compound, space group, system, functional, result
Ta6RhIr, Pm-3, -, r2SCAN, energy above hull (E_hull) 1 meV atom⁻¹; cohesive energy 7.99 eV per atom; D(EF) 0.33 per eV per atom; bare electronic specific heat coefficient γ 6.32 mJ/(mol K²); density 16.89 g/cm3; ΔHf (incl. SOC) -0.465 eV per atom
InGa2P3, "Imm2, #44", -, PBEsol, lowest optical phonon frequency at Γ (imaginary shown as negative) 76.29 cm-1; coefficient of linear expansion at 300 K averaged over the three principal axes 4.905 ppm/K; thermodynamic Grüneisen parameter γth at 300 K 0.678; isobaric heat capacity at 300 K 133.08 J/(mol K); entropy at 298.15 K 170.22 J/(mol K)
Sc3Co2Ga, "P4/mmm, #123", "-3.6% [001] uniaxial strain, lateral dimensions fixed", PBEsol+DMFT, Sommerfeld coefficient γ 16.440 mJ/(mol K²)
κ-Zr9Mo4P, -, -, r2SCAN, energy above hull (E_hull) 32 meV atom⁻¹; cohesive energy 5.80 eV per atom; D(EF) 0.71 per eV per atom; bare electronic specific heat coefficient γ 23.4 mJ/(mol K²); density 7.17 g/cm3